compound & space group & method & result \\
\hline
BHfNi & Pnma, orthorhombic & r2SCAN & magnetic moment 0.00 μ_B/atom \\
Ac$_{3}$EuO$_{4}$S$_{2}$ & P3m1, trigonal & r2SCAN & crystal density 7.59 g/cm3; energy relative to competing phases 31 meV per atom; cohesion energy 6.24 eV atom⁻¹ \\